Simulation summary

Mn₇NiN₂ (P4/mmm, tetragonal) / BEEF-vdW (remark: doubtful) / DOS within ~0.2 eV of EF: 0.876 states/eV per atom / spin polarisation in the vicinity of the Fermi level: -27.33 % / maximum local spin moment: 3.010 Bohr magnetons
V₂Pd₃ (I4/mmm, tetragonal) / PBEsol / DOS within ~0.2 eV of EF: 0.990 states/eV per atom / Voigt–Reuss–Hill shear modulus: 94.04 GPa / E_VRH: 246.2 GPa / elastic stiffness c11: 395.5 GPa / elastic stiffness c12: 82.33 GPa / elastic stiffness c13: 163.0 GPa
In₃SbSe₂ (I4/mmm, tetragonal), uniaxial strain ∥ [110]: +0.8% / PBEsol / DOS within ~0.2 eV of EF: 0.331 states/eV per atom / E_strain: 0.433 meV/atom / uniaxial stress (tension positive): 0.678 GPa
Cs2NaZnF6 (Fm-3m) / TASK (remark: doubtful: the average over energy may be far from the value at the Fermi level itself, and can even change the other way) / DOS within ~0.2 eV of EF: 0.973 states/eV per atom
NbAl (Fd3̄m, cubic), at the lattice parameters of WAl / AM05 / DOS within ~0.2 eV of EF: 0.782 states/eV per atom
ScRh₄In₃ (R3̄m, rhombohedral), applied [11̄00]–[0001] shear of +4.5% / r²SCAN+SOC (remark: doubtful: the average over energy may be far from the value at the Fermi level itself, and can even change the other way) / DOS within ~0.2 eV of EF: 0.464 states/eV per atom
UPt₂Sn (P6₃/mmc, hexagonal), (0001) plane strained biaxially by +2.4%, remaining dimensions unchanged / BEEF-vdW / DOS within ~0.2 eV of EF: 1.260 states/eV per atom / spin polarisation in the vicinity of the Fermi level: 39.95 % / maximum local spin moment: 2.240 Bohr magnetons
Pd₂Si (palladium silicide) (Fm3̄m, cubic) / LDA / DOS within ~0.2 eV of EF: 0.587 states/eV per atom / Fermi velocity averaged over the Fermi surface: 5.578 10⁵ m/s
CoGe (cobalt monogermanide) (P6/mmm, hexagonal) / BEEF-vdW / DOS within ~0.2 eV of EF: 0.451 states/eV per atom
In₃As₂Sb (Immm, orthorhombic), (001) plane strained biaxially by +3%, remaining dimensions unchanged / LDA / DOS within ~0.2 eV of EF: 0.584 states/eV per atom / E_strain: 18.66 meV/atom / mean in-plane stress (negative in compression): 3.889 GPa
HfTi4C5 (C2/m) / r²SCAN+SOC / DOS within ~0.2 eV of EF: 0.131 states/eV per atom
orthorhombic osmium diboride, at p = 3 GPa / rMS-RPBEl / DOS within ~0.2 eV of EF: 0.198 states/eV per atom
Sc₂SbS (R3m, rhombohedral), (112̄0) slab, slab thickness = 7.4 Å / r2SCAN / DOS within ~0.2 eV of EF: 0.356 states/eV per atom
GeSiC (P3m1), -3% uniaxial strain along [0001], other dimensions held / LDA / DOS within ~0.2 eV of EF: 0.181 states/eV per atom
MnAl (Pm-3m), +0.8% biaxial strain in the (001) plane / MS1 / DOS within ~0.2 eV of EF: 0.575 states/eV per atom / Fermi velocity averaged over the Fermi surface: 5.091 10⁵ m/s / spin polarisation in the vicinity of the Fermi level: -30.64 % / maximum local spin moment: 3.134 Bohr magnetons / E_strain: 0.078 meV/atom / mean in-plane stress (negative in compression): 0.285 GPa [lab value: unstrained MnAl (τ, P4/mmm): ordered moment 1.94 μB (for Mn)]
rock-salt gallium telluride / v2-sregTM / DOS within ~0.2 eV of EF: 0.416 states/eV per atom / Fermi velocity averaged over the Fermi surface: 10.87 10⁵ m/s
Ba2AuAg3Ge4 (P-4m2), on the lattice of Ba2AuAg3Sn4 / PBEsol / DOS within ~0.2 eV of EF: 0.547 states/eV per atom
TaNb2W3Al2 (C2) / LDA / DOS within ~0.2 eV of EF: 0.983 states/eV per atom
TiFeN (P4/nmm, tetragonal) / PBEsol / DOS within ~0.2 eV of EF: 0.642 states/eV per atom / spin polarisation in the vicinity of the Fermi level: -5.56 % / Voigt–Reuss–Hill shear modulus: 145.5 GPa / E_VRH: 355.4 GPa / elastic stiffness c11: 359.4 GPa / elastic stiffness c12: 80.21 GPa
CaScAu₂Ga₂ (P3̄m1, trigonal) / r²SCAN+SOC / DOS within ~0.2 eV of EF: 0.378 states/eV per atom
URuSb₂ (P4/nmm, tetragonal) / PBEsol / DOS within ~0.2 eV of EF: 1.564 states/eV per atom / spin polarisation in the vicinity of the Fermi level: 60.51 % / maximum local spin moment: 1.219 Bohr magnetons
Mg2GaSi (Amm2), -2.25% uniaxial strain along [100], other dimensions held / TM (remark: doubtful: the cell isn't fully relaxed) / DOS within ~0.2 eV of EF: 0.210 states/eV per atom / Fermi velocity averaged over the Fermi surface: 8.526 10⁵ m/s / E_strain: 4.061 meV/atom / uniaxial stress (tension positive): -3.260 GPa
Nb6NiCu (I4/mmm), (100) surface, 9.3 Å film / WC / DOS within ~0.2 eV of EF: 1.046 states/eV per atom
Ti2NbSi2 (P4/mbm), -1.5% uniaxial strain along [110] / HSE06 / DOS within ~0.2 eV of EF: 0.343 states/eV per atom / E_strain: 3.191 meV/atom / uniaxial stress (tension positive): -4.413 GPa
TiRu₃CN₃ (P3m1, trigonal), at the lattice parameters of TiNb₃CN₃ / r2SCAN / DOS within ~0.2 eV of EF: 0.768 states/eV per atom
BaAuZnIn (R3m) / r²SCAN+rVV10 / DOS within ~0.2 eV of EF: 0.730 states/eV per atom / Fermi velocity averaged over the Fermi surface: 3.950 10⁵ m/s
ZrPt2Ag (P4/mmm) / rev-vdW-DF2 / DOS within ~0.2 eV of EF: 0.297 states/eV per atom / Fermi velocity averaged over the Fermi surface: 6.564 10⁵ m/s
InAlSe2 (C2/m), on the lattice of InAlS2 / r2SCAN / DOS within ~0.2 eV of EF: 0.046 states/eV per atom
Ta₅Mo₂ (R3̄m, rhombohedral) / HSE06 / DOS within ~0.2 eV of EF: 0.733 states/eV per atom
Co₃PdNi₆ (P2₁/m, monoclinic), (010) slab, slab thickness = 5.2 Å / HSE06 / DOS within ~0.2 eV of EF: 0.191 states/eV per atom / spin polarisation in the vicinity of the Fermi level: 50.04 % / maximum local spin moment: 2.314 Bohr magnetons
Ta₅As₂P₃ (P6̄m2, hexagonal) / LDA / DOS within ~0.2 eV of EF: 0.145 states/eV per atom
Ti₃W (Cmcm, orthorhombic), (001) slab, slab thickness = 4.4 Å / vdW-DF-cx / DOS within ~0.2 eV of EF: 1.588 states/eV per atom